Calculations on CaHfNb2O8 (space group I-4m2) with PBEsol yield a conventional cell volume of 324.8 Å³ and a number of formula units Z of 2.